Simulation summary

- Br4 Ca1 Pb1 (space group P2/m, #10): r2SCAN shifted to the HSE06 gap with spin–orbit coupling static refractive index n(0) 2.03, high-frequency dielectric constant 4.12, RI at 589 nm 2.12, birefringence in the long-wavelength limit 0.098, optical birefringence at 589 nm 0.114, Abbe no. 15
- F6 Hf1 Rb2 (space group P-3m1, #164): r2SCAN shifted to the HSE06 gap static refractive index n(0) 1.48, high-frequency dielectric constant 2.18, RI at 589 nm 1.48, birefringence in the long-wavelength limit 0.016, optical birefringence at 589 nm 0.017, Abbe no. 97
- O10 Se2 Zn2 (space group P2_1/c, #14): r2SCAN shifted to the HSE06 gap static refractive index n(0) 1.66, high-frequency dielectric constant 2.74, RI at 589 nm 1.68, birefringence in the long-wavelength limit 0.061, optical birefringence at 589 nm 0.064, Abbe no. 46
- Ca4 N4 Ru1 (space group P-1, #2): r2SCAN shifted to the HSE06 gap static refractive index n(0) 3.22, high-frequency dielectric constant 10.4, RI at 589 nm 2.70, birefringence in the long-wavelength limit 0.469, optical birefringence at 589 nm 0.673, direct-transition absorption onset at α = 1 × 10⁴ cm⁻¹ 1.17 eV
- C6H7N3 (space group P2_1/c, #14): r2SCAN+rVV10 shifted to the HSE06 gap static refractive index n(0) 1.74, high-frequency dielectric constant 3.02, RI at 589 nm 1.79, birefringence in the long-wavelength limit 0.406, optical birefringence at 589 nm 0.477, Abbe no. 20
- As1 La1 S1 (space group Pnma, #62): r2SCAN shifted to the HSE06 gap static refractive index n(0) 3.36, high-frequency dielectric constant 11.3, RI at 589 nm 4.25, birefringence in the long-wavelength limit 0.409, optical birefringence at 589 nm 2.176, direct-transition absorption onset at α = 1 × 10⁴ cm⁻¹ 1.12 eV
- O6 Pu1 Rb6 (space group R-3, #148): r2SCAN shifted to the HSE06 gap static refractive index n(0) 1.78, high-frequency dielectric constant 3.17, RI at 589 nm 1.83, birefringence in the long-wavelength limit 0.017, optical birefringence at 589 nm 0.026, direct-transition absorption onset at α = 1 × 10⁴ cm⁻¹ 2.72 eV
- Ag2GeS3 (space group Imm2): r2SCAN shifted to the HSE06 gap static refractive index n(0) 2.73, high-frequency dielectric constant 7.46, RI at 589 nm 2.77, birefringence in the long-wavelength limit 0.083, optical birefringence at 589 nm 0.774, direct-transition absorption onset at α = 1 × 10⁴ cm⁻¹ 0.89 eV
- Ca1 Mo1 O6 Sr2 (space group C2/m, #12): r2SCAN shifted to the HSE06 gap static refractive index n(0) 2.11, high-frequency dielectric constant 4.44, RI at 589 nm 2.19, birefringence in the long-wavelength limit 0.023, optical birefringence at 589 nm 0.027, Abbe no. 18
- Au3 K2 Rb1 Sb2 (space group R-3m, #166): r2SCAN shifted to the HSE06 gap with spin–orbit coupling static refractive index n(0) 3.19, high-frequency dielectric constant 10.2, RI at 589 nm 4.38, birefringence in the long-wavelength limit 0.100, optical birefringence at 589 nm 0.493, direct-transition absorption onset at α = 1 × 10⁴ cm⁻¹ 1.24 eV
- Ag1 Cs2 F6 K1 (space group Fm-3m, #225): r2SCAN shifted to the HSE06 gap static refractive index n(0) 1.62, high-frequency dielectric constant 2.63, RI at 589 nm 1.67, Abbe no. 15, direct-transition absorption onset at α = 1 × 10⁴ cm⁻¹ 3.09 eV, computed absorption onset relative to the band gap 0.00 eV
- Cl9 K2 O2 Pr4 (space group P2_1/m, #11): r2SCAN+rVV10 shifted to the HSE06 gap static refractive index n(0) 2.00, high-frequency dielectric constant 3.99, RI at 589 nm 2.08, birefringence in the long-wavelength limit 0.186, optical birefringence at 589 nm 0.734, direct-transition absorption onset at α = 1 × 10⁴ cm⁻¹ 1.15 eV